Simulation summary

Bi2GeTe4 [R-3m] by r2SCAN+rVV10 → rms displacement along one axis at 0 K (Bi) 0.039 Å, rms displacement along one axis at 0 K (Ge) 0.056 Å, rms displacement along one axis at 0 K (Te) 0.040 Å
Sr3CaCu2O6 [Cm] by r2SCAN → rms displacement along one axis at 0 K (Sr) 0.037 Å, rms displacement along one axis at 0 K (Ca) 0.048 Å, rms displacement along one axis at 0 K (Cu) 0.039 Å, rms displacement along one axis at 0 K (O) 0.059 Å
Ba4Ga4SnSe12 [P-421c] by r2SCAN+rVV10 → rms displacement along one axis at 0 K (Ba) 0.043 Å, rms displacement along one axis at 0 K (Ga) 0.044 Å, rms displacement along one axis at 0 K (Sn) 0.040 Å, rms displacement along one axis at 0 K (Se) 0.046 Å
tetragonal Ag₂InGaS₄ [#82] by r2SCAN → rms displacement along one axis at 0 K (Ag) 0.056 Å, rms displacement along one axis at 0 K (In) 0.043 Å, rms displacement along one axis at 0 K (Ga) 0.045 Å, rms displacement along one axis at 0 K (S) 0.054 Å
cubic Rb₂AgGaF₆ [#225] by r2SCAN → rms displacement along one axis at 0 K (Rb) 0.053 Å, rms displacement along one axis at 0 K (Ag) 0.043 Å, rms displacement along one axis at 0 K (Ga) 0.040 Å, rms displacement along one axis at 0 K (F) 0.078 Å
orthorhombic Ti₃ZnN [#63] by r2SCAN → rms displacement along one axis at 0 K (Ti) 0.040 Å, rms displacement along one axis at 0 K (Zn) 0.042 Å, rms displacement along one axis at 0 K (N) 0.050 Å
cubic perovskite CsHgF₃ [#221] by r2SCAN → rms displacement along one axis at 0 K (Cs) 0.048 Å, rms displacement along one axis at 0 K (Hg) 0.034 Å, rms displacement along one axis at 0 K (F) 0.086 Å
monoclinic Ag₂NiInF₈ [#10] by r2SCAN+U → rms displacement along one axis at 0 K (Ag) 0.044 Å, rms displacement along one axis at 0 K (Ni) 0.044 Å, rms displacement along one axis at 0 K (In) 0.039 Å, rms displacement along one axis at 0 K (F) 0.072 Å
LiCaAlF₆ (LiCAF) by r2SCAN → rms displacement along one axis at 0 K (Li) 0.085 Å, rms displacement along one axis at 0 K (Ca) 0.048 Å, rms displacement along one axis at 0 K (Al) 0.046 Å, rms displacement along one axis at 0 K (F) 0.062 Å
ZnSiAsP [Cc] by r2SCAN → rms displacement along one axis at 0 K (Zn) 0.046 Å, rms displacement along one axis at 0 K (Si) 0.047 Å, rms displacement along one axis at 0 K (As) 0.040 Å, rms displacement along one axis at 0 K (P) 0.047 Å
cubic Cs₃(NH₃)₄F₃ [#220] by r2SCAN → rms displacement along one axis at 0 K (Cs) 0.051 Å, rms displacement along one axis at 0 K (N) 0.085 Å, rms displacement along one axis at 0 K (H) 0.143 Å, rms displacement along one axis at 0 K (F) 0.081 Å
orthorhombic BaSi2 [Pnma] by r2SCAN → rms displacement along one axis at 0 K (Ba) 0.042 Å, rms displacement along one axis at 0 K (Si) 0.059 Å
trigonal ZnPtTeO₆ [#163] by r2SCAN → rms displacement along one axis at 0 K (Zn) 0.044 Å, rms displacement along one axis at 0 K (Pt) 0.025 Å, rms displacement along one axis at 0 K (Te) 0.028 Å, rms displacement along one axis at 0 K (O) 0.052 Å
orthorhombic TiSi [#63] by r2SCAN → rms displacement along one axis at 0 K (Ti) 0.040 Å, rms displacement along one axis at 0 K (Si) 0.045 Å
Li2Sn(OH)6 [P21/c] by r2SCAN → rms displacement along one axis at 0 K (Li) 0.085 Å, rms displacement along one axis at 0 K (Sn) 0.035 Å, rms displacement along one axis at 0 K (O) 0.063 Å, rms displacement along one axis at 0 K (H) 0.133 Å
hexagonal La₃BeScS₇ [#173] by r2SCAN → rms displacement along one axis at 0 K (La) 0.038 Å, rms displacement along one axis at 0 K (Be) 0.070 Å, rms displacement along one axis at 0 K (Sc) 0.046 Å, rms displacement along one axis at 0 K (S) 0.052 Å
monoclinic Dy₂CuB₈O₁₆ [#14] by r2SCAN → rms displacement along one axis at 0 K (Dy) 0.031 Å, rms displacement along one axis at 0 K (Cu) 0.040 Å, rms displacement along one axis at 0 K (B) 0.051 Å, rms displacement along one axis at 0 K (O) 0.056 Å
chalcopyrite CuGaTe₂ [#122] by r2SCAN+rVV10 → rms displacement along one axis at 0 K (Cu) 0.051 Å, rms displacement along one axis at 0 K (Ga) 0.045 Å, rms displacement along one axis at 0 K (Te) 0.038 Å
Zn3Al2Se6 [R3] by r2SCAN → rms displacement along one axis at 0 K (Zn) 0.049 Å, rms displacement along one axis at 0 K (Al) 0.053 Å, rms displacement along one axis at 0 K (Se) 0.043 Å
orthorhombic PbICl [#62] by r2SCAN+rVV10 → rms displacement along one axis at 0 K (Pb) 0.048 Å, rms displacement along one axis at 0 K (I) 0.045 Å, rms displacement along one axis at 0 K (Cl) 0.059 Å
Ba2CaIn2As4 [C2/m] by r2SCAN+rVV10 → rms displacement along one axis at 0 K (Ba) 0.042 Å, rms displacement along one axis at 0 K (Ca) 0.054 Å, rms displacement along one axis at 0 K (In) 0.041 Å, rms displacement along one axis at 0 K (As) 0.045 Å
orthorhombic Sr₂HfS₄ [#55] by r2SCAN+rVV10 → rms displacement along one axis at 0 K (Sr) 0.043 Å, rms displacement along one axis at 0 K (Hf) 0.036 Å, rms displacement along one axis at 0 K (S) 0.051 Å
rhombohedral CeCr(BO₃)₂ [#148] by r2SCAN+U → rms displacement along one axis at 0 K (Ce) 0.036 Å, rms displacement along one axis at 0 K (Cr) 0.036 Å, rms displacement along one axis at 0 K (B) 0.052 Å, rms displacement along one axis at 0 K (O) 0.057 Å
chalcopyrite MgSiN2 [I-42d] by r2SCAN → rms displacement along one axis at 0 K (Mg) 0.049 Å, rms displacement along one axis at 0 K (Si) 0.038 Å, rms displacement along one axis at 0 K (N) 0.049 Å